| compound | symmetry | theory | result |
|---|---|---|---|
| Zn₂Mg₄Y | P4₂/mnm | r²SCAN | main component Vzz of the EFG tensor at Zn 2.67 ×10²¹ V/m²; asymmetry parameter of the electric field gradient at Zn 0.32; size of the Zn NMR quadrupolar coupling CQ 7.87 MHz; Zn NQR frequency ν_NQR (highest line) 2.32 MHz |
| TaBaP | P4/nmm | r2SCAN+rVV10 | maximum ρλ over the transport axes 100 ×10⁻¹⁶ Ω m² |